compound, functional, ideal work of separation [J m⁻²], d_min (film–substrate) [Å], ΔΦ (ScAs relative to PaN) [eV]
scandium arsenide (100) deposited on protactinium nitride (100), r2SCAN+rVV10, 1.64, 2.88, 1.64